First-principles data

At the r²SCAN level, SrNi2Bi2 (space group P21/m) shows a volume of 22.6 Å³ per atom.
At the r2SCAN+rVV10 level, C<sub>27</sub>H<sub>41</sub>NO<sub>8</sub>S (space group P1) shows a volume of 8.6 Å³ per atom.
According to r2SCAN+U, NbVO4 (space group I41md) has a volume of 11.1 Å³ per atom.
According to r²SCAN, SrCdH2O2F2 (space group Pm) has a volume of 13.0 Å³ per atom.